With r2SCAN+rVV10, we obtain for CsNa2CuCl4 (No. 63) a distance to the convex hull of 30 meV per atom, a cohesive energy of the solid of 3.35 eV atom⁻¹ and a calculated density of 3.21 g cm⁻³.